Simulation summary

Sc2AuIn (space group Fm-3m); DFT (r2SCAN); energy above hull: 59 meV/atom; cohesive energy: 4.13 eV/atom; states at Fermi level: 0.56 per eV per atom; unenhanced Sommerfeld coefficient: 5.28 mJ/(mol K²); density: 7.97 g/cm³; formation energy with spin-orbit coupling: -0.675 eV/atom
HgBiAs (space group No. 63); r2SCAN+rVV10; energy above hull: 74 meV/atom; cohesive energy: 2.07 eV/atom; states at Fermi level: 0.32 per eV per atom; unenhanced Sommerfeld coefficient: 2.25 mJ/(mol K²); density: 10.15 g/cm³; formation energy with spin-orbit coupling: 0.070 eV/atom
Ti2MoP2 (space group No. 127); DFT (r2SCAN); energy above hull: 105 meV/atom; cohesive energy: 5.37 eV/atom; states at Fermi level: 0.52 per eV per atom; unenhanced Sommerfeld coefficient: 6.15 mJ/(mol K²); density: 5.97 g/cm³
NiGa2Al6 (space group No. 71); DFT (r2SCAN); energy above hull: 14 meV/atom; cohesive energy: 3.72 eV/atom; states at Fermi level: 0.24 per eV per atom; unenhanced Sommerfeld coefficient: 5.04 mJ/(mol K²); density: 3.88 g/cm³
Ti4Nb2Bi (space group C2); DFT (r2SCAN); energy above hull: 60 meV/atom; cohesive energy: 4.89 eV/atom; states at Fermi level: 0.96 per eV per atom; unenhanced Sommerfeld coefficient: 15.89 mJ/(mol K²); density: 7.47 g/cm³; formation energy with spin-orbit coupling: -0.030 eV/atom
Ba7Pd2In2 (space group No. 65); DFT (r2SCAN); energy above hull: 79 meV/atom; cohesive energy: 2.88 eV/atom; states at Fermi level: 0.90 per eV per atom; unenhanced Sommerfeld coefficient: 23.3 mJ/(mol K²); density: 5.00 g/cm³
Au14SnGe (space group Amm2); DFT (r2SCAN); energy above hull: 65 meV/atom; cohesive energy: 3.39 eV/atom; states at Fermi level: 0.27 per eV per atom; unenhanced Sommerfeld coefficient: 10.2 mJ/(mol K²); density: 17.07 g/cm³; formation energy with spin-orbit coupling: 0.053 eV/atom
LaMn12C6 (space group No. 166); DFT (r2SCAN); energy above hull: 142 meV/atom; cohesive energy: 4.63 eV/atom; states at Fermi level: 0.34 per eV per atom; unenhanced Sommerfeld coefficient: 15.4 mJ/(mol K²); density: 6.98 g/cm³
Mg3Cu8Ag (space group No. 156); DFT (r2SCAN); energy above hull: 10 meV/atom; cohesive energy: 3.35 eV/atom; states at Fermi level: 0.33 per eV per atom; unenhanced Sommerfeld coefficient: 9.2 mJ/(mol K²); density: 6.89 g/cm³
Li4GaRhO6 (space group No. 5); DFT (r2SCAN); energy above hull: 23 meV/atom; cohesive energy: 4.43 eV/atom; states at Fermi level: 0.23 per eV per atom; unenhanced Sommerfeld coefficient: 6.6 mJ/(mol K²); density: 4.67 g/cm³
LuPuSe2 (space group No. 166); DFT (r2SCAN); energy above hull: 0.0 meV/atom; cohesive energy: 5.06 eV/atom; states at Fermi level: 0.89 per eV per atom; unenhanced Sommerfeld coefficient: 8.36 mJ/(mol K²); density: 10.01 g/cm³; formation energy with spin-orbit coupling: -1.857 eV/atom
Ag4HgCl8 (space group No. 2); r2SCAN+rVV10; energy above hull: 45 meV/atom; cohesive energy: 2.48 eV/atom; states at Fermi level: 0.40 per eV per atom; unenhanced Sommerfeld coefficient: 12.3 mJ/(mol K²); density: 4.76 g/cm³; formation energy with spin-orbit coupling: -0.639 eV/atom